Formula	Symmetry	Theory	Result
CeCo3B2	P6/mmm, no. 191	MS2	unit cell volume 65.28 Å³; number of formula units Z 1; volume per atom 10.88 Å³
CsLiTeBr4Cl2	C2, no. 5	SevenNet-l3i5+D3(BJ) (machine-learned potential)	cell volume V 638.7 Å³; number of formula units Z 2
Hf3Co	Cmcm, no. 63	r2SCAN+rVV10	unit cell volume 301.9 Å³; number of formula units Z 4
ordered Hf0.5Zr2.5N2	Pm, no. 6	PET-MAD-S 1.6 (machine-learned potential)	volume of the conventional unit cell (10 atoms) 146.7 Å³; volume per atom 14.67 Å³
YTeF	P6_3mc, no. 186	DFT (PBEsol)	cell volume V 140.2 Å³; number of formula units Z 2
Bi2CuTiO6	P2_1/c, no. 14	r2SCAN meta-GGA	unit-cell volume 245.8 Å³; number of formula units Z 2
Cs3Cu2O5	C2/m	r2SCAN meta-GGA	conventional cell volume 946.0 Å³; number of atoms in the cell 40
LiV4Zn3	C2/m, no. 12	r2SCAN meta-GGA	cell volume 430.1 Å³; number of formula units Z 4
Ce2Ni3CuSi4	P-4m2, no. 115	r2SCAN meta-GGA	cell volume 154.3 Å³; number of formula units Z 1; volume per atom 15.43 Å³
Sc5InGaN7	R3m, no. 160	r2SCAN meta-GGA	cell volume (hexagonal axes, 42 atoms) 476.7 Å³
Pb2CoTaO6	I4mm, no. 107	r2SCAN meta-GGA	cell volume V (20 atoms) 274.2 Å³; volume per atom 13.71 Å³
WSSe	P-3m1, no. 164	PET-OMat-S+D3(BJ) (machine-learned potential)	unit cell volume (6 atoms) 112.8 Å³
InAlN2	P3m1, no. 156	DFT (PBE)	conventional cell volume 53.02 Å³; number of formula units Z 1; volume per atom 13.26 Å³
In7AlSb7As	Pm, no. 6	PET-OMat-S (machine-learned potential)	cell volume V 556.9 Å³; number of formula units Z 1
rock-salt muriate of potash	-	DFT (PBE)	volume of the conventional unit cell 257.1 Å³; number of formula units Z 4; volume per atom 32.14 Å³
Ge2Sb2Se2TeS2	Cm, no. 8	SevenNet-0 (machine-learned potential)	conventional cell volume 505.4 Å³; number of atoms in the cell 18; volume per atom 28.08 Å³